Li5Y3 (Amm2)
functional: PBEsol
mean interatomic distance between yttrium and its 12 nearest neighbouring atoms: 3.312 Å